Computed values

| compound | symmetry | functional | result |
|---|---|---|---|
| Ba6SbTe2I3 | C2/m | r2SCAN+rVV10 | unit cell volume 1033 Å³; number of formula units Z 2 |
| Ge6Se5Te | C2/m | DFT-r2SCAN | unit cell volume 567.9 Å³; number of atoms in the cell 24 |
| ZrPt4Al | I4/mmm | DFT-r2SCAN | volume of the unit cell 374.2 Å³; number of formula units Z 4 |
| Hf2Zr3N5 | Immm | PET-OMat-S (machine-learned potential) | volume of the conventional unit cell 238.9 Å³; number of formula units Z 2 |
| IrAlCu6 | P4/mmm | r2SCAN+SOC | cell volume V 97.28 Å³; number of formula units Z 1 |
| KLiBr3 | R-3c | PBE+D4 | cell volume V (hexagonal axes) 840.7 Å³; number of formula units Z 6 |
| Ba2OsC2 | I4/mmm | DFT-r2SCAN | volume of the unit cell 286.2 Å³; number of formula units Z 2 |
| Ge4P3H7 | P1 | DFT-r2SCAN | volume of the conventional unit cell 247.8 Å³; number of atoms in the cell 14 |
| Ga5O3(BO3)3 | R-3c | DFT-HSE06 | conventional cell volume (hexagonal axes) 1114 Å³; number of atoms in the cell 120 |
| FeCo3Au3 | R3m | EAM (force field) | volume of the conventional unit cell (hexagonal axes, 21 atoms) 289.9 Å³ |
| Rh4NiPtAl6 | C2/m | MACE-MPA-0 (machine-learned potential) | cell volume 323.9 Å³; number of atoms in the cell 24 |
| Al4InAs2Sb3 | Cm | DFT-r2SCAN | unit cell volume 556.8 Å³; number of formula units Z 2 |
| Ca2PdPtN2 | Pmmm | DFT (LDA) | unit cell volume (Z = 1) 94.70 Å³ |
| GeSn3O8 | P2/m | DFT-PBEsol | unit-cell volume 138.0 Å³; number of formula units Z 1; volume per atom 11.50 Å³ |
| HfZr3O8 | I-42m | DFT-PBEsol | cell volume V 265.3 Å³; number of formula units Z 2 |
| full-Heusler Fe2TiSb | - | DFT-r2SCAN | unit cell volume 223.0 Å³; number of formula units Z 4 |
| C8H8F4I2N2 | P2_1/c | r2SCAN+rVV10 | cell volume 607.7 Å³; number of formula units Z 2 |
| NbPt3Si | P4/mbm | DFT-r2SCAN | unit-cell volume (Z = 4) 315.2 Å³ |
| Mo4GeC2As | P-6m2 | DFT-PBEsol | unit cell volume 104.5 Å³; number of formula units Z 1 |
| NiGe35Si4 | I-4 | DFT-r2SCAN | volume of the unit cell (Z = 2) 1781 Å³ |
| ZrPdGe | P2_1/m | PET-OMAD-S (machine-learned potential) | conventional cell volume (Z = 6) 301.2 Å³; volume per atom 16.73 Å³ |
| SrPd2Ge2 | I4/mmm | DFT-PBEsol | unit cell volume 194.7 Å³; number of atoms in the cell 10; volume per atom 19.47 Å³ |
| antifluorite potassium telluride | - | DFT-PBE | unit cell volume (Z = 4) 557.4 Å³ |
| CaMg2F6 | Pbcn | DFT-r2SCAN | unit cell volume 421.6 Å³; number of formula units Z 4 |